DFT results

Crystal & Symmetry & System & Method & Lattice strain Δd/d$_0$ of the (001) planes [%] \\
\hline
TaNbPd & P4/nmm & under biaxial strain of -3% in the (001) plane & DFT-r2SCAN & 3.628 \\